DFT results

r2SCAN gives Y4PuSe5 (Immm) a calculated bandgap energy of 0.00 eV.
HSE06 gives a disordered solid solution of Sr(InxY1−x)2O4 (x = 0.375) (Pnma) a calculated bandgap energy of 4.62 eV.
HSE06 gives VMo2Te4Se2 (P3m1) a calculated bandgap energy of 0.00 eV.
When Na2Ti6O13 (C2/m) is measured, the band gap is 3.5 eV (powder). vdW-DF2 predicts that Na2Ti6O13 (C2/m) has a calculated bandgap energy of 2.81 eV.
GW (G₀W₀@r2SCAN) gives cubic KAlO2 a calculated bandgap energy of 6.06 eV.
HSE06 predicts that AlTiTaO6 (P42nm) has a calculated bandgap energy of 3.67 eV.
HSE06 predicts that Cs6VCl8 (Fm-3m) has a calculated bandgap energy of 3.16 eV.
Measurements on unstrained Sc2Se3 (Fddd) find a band gap of 2.13 eV. HSEsol predicts that Sc2Se3 (Fddd) (+2% biaxial strain in the (001) plane, other dimensions held) has a calculated bandgap energy of 1.48 eV.
HSE06 predicts that La2Sc2InN5 (R3m) (on the lattice of Y2Sc2InN5) has a calculated bandgap energy of 1.02 eV.
r2SCAN+D3(BJ) predicts that SeBr3 (Cm) has a calculated bandgap energy of 1.51 eV.
r2SCAN predicts that Sr3ZnIn3 (C2/m) has a calculated bandgap energy of 0.00 eV.
HSE06 predicts that TiW2Se2S4 (P3m1) has a calculated bandgap energy of 0.18 eV.
PBEsol gives InHOS (P21/m) a calculated bandgap energy of 1.40 eV.
r2SCANh gives ZnHg2Te3 (Cmc21) a calculated bandgap energy of 0.71 eV.
HSE12s gives ScPdAg (Cmcm) a calculated bandgap energy of 0.00 eV.
DSH predicts that Sn3MgO4 (Amm2) has a calculated bandgap energy of 1.74 eV.
r2SCAN gives MnBe3AlB (R3m) a calculated bandgap energy of 0.00 eV.
PBEsol gives SrNi2GaSi (P4/nmm) a calculated bandgap energy of 0.00 eV.
QSGW with the vertex predicts that layered LiCoO2 (using the r2SCAN+U-optimized structure) has a calculated bandgap energy of 3.40 eV.
GLLB-SC predicts that beta-Al2TiO5 (Cmcm) (+2% uniaxial strain parallel to [001]) has a calculated bandgap energy of 5.22 eV.
r2SCAN predicts that LaRhPdSnAs (P4/nmm) has a calculated bandgap energy of 0.00 eV.
r2SCAN+rVV10 gives Rb2PbZnI6 (R3) a calculated bandgap energy of 2.52 eV.
BEEF-vdW gives CoPt2Pd5 (I4/mmm) (spin-restricted) a calculated bandgap energy of 0.00 eV.
HSE06+D3(BJ) gives VZr2Se2S4 (C2/m) (remark: doubtful: the cell isn't fully relaxed) a calculated bandgap energy of 0.33 eV.
GW (G₀W₀@PBEsol) gives GaAl3BP5 (R3m) (biaxially strained by +0.5% in the (10-10) plane) a calculated bandgap energy of 1.75 eV.
r2SCAN+rVV10 predicts that RuCu3Al2 (Cmmm) has a calculated bandgap energy of 0.00 eV.
rev-vdW-DF2 predicts that TaC2 (P6/mmm) (in the TaB2 lattice) has a calculated bandgap energy of 0.00 eV.
HSE06 gives Zr2As2TeS (Imm2) a calculated bandgap energy of 0.00 eV.
HSE06 gives MgCrO4·11H2O (P-1) a calculated bandgap energy of 4.65 eV.
HSE06+D3(BJ) gives Sb4S3SeTe2 (R3m) (sheared by +5.4% between the [11-20] and [1-100] axes) a calculated bandgap energy of 0.25 eV.
LDA predicts that Li3LuBi2 (P-3m1) has a calculated bandgap energy of 0.00 eV.
HSE06 gives Y2PoS2 (P-3m1) a calculated bandgap energy of 2.15 eV.